Calculations on HfC2 (space group P6/mmm) with rev-vdW-DF2 yield a unit-cell volume (3 atoms) of 28.66 Å³ and a volume per atom of 9.555 Å³.
With DFT (PBEsol), we obtain for CuIn (space group P3m1) a unit cell volume of 71.77 Å³ and a number of atoms in the cell of 4.
Calculations on LiAgIn2Se4 (space group I-4) with hybrid DFT (HSE06) yield a cell volume V (Z = 2) of 437.1 Å³.
With LAK, we obtain for LiNbO3 (space group Pm-3m) a unit cell volume of 61.87 Å³ and a number of formula units Z of 1.
With DFT (r2SCAN), we obtain for lithium oxalate (space group C2/m) a volume of the conventional unit cell of 164.8 Å³, a number of atoms in the cell of 16 and a volume per atom of 10.30 Å³.
With DFT (r2SCAN), we obtain for BaCuB2O5 (space group C2) a unit cell volume (Z = 2) of 236.9 Å³ and a volume per atom of 13.16 Å³.
With r2SCAN+SOC, we obtain for CuPd2In3 (space group P4/mmm) a volume of the unit cell (Z = 1) of 103.3 Å³.
With DFT (r2SCAN), we obtain for W8Mo2Fe (space group C2/m) a cell volume (Z = 2) of 342.1 Å³ and a volume per atom of 15.55 Å³.
Calculations on V2WO7 (space group P21/c) with r2SCAN+U+rVV10 yield a cell volume V of 427.2 Å³ and a number of atoms in the cell of 40.
Calculations on SrHfTeO6 (space group P312) with PBE0 yield a unit cell volume (9 atoms) of 132.4 Å³ and a volume per atom of 14.71 Å³.
Calculations on Mo6AlGe (space group Pm-3) with DFT (PBE) yield a conventional cell volume (8 atoms) of 122.2 Å³.
Calculations on PdPtAu2Cu2In2 (space group C222) with GAM yield a unit cell volume of 273.8 Å³ and a number of formula units Z of 2.